{"compound": "YMg8Zn4", "space_group": "I4/mmm", "method": "r2SCAN meta-GGA", "ΔHf [eV per atom]": -0.14}